{"compound": "Lu2NO", "space_group": "R-3m", "method": "MACE-MPA-0 (machine-learned potential)", "conventional cell volume (hexagonal axes, Z = 3) [Å³]": 155.8, "volume per atom [Å³]": 12.99}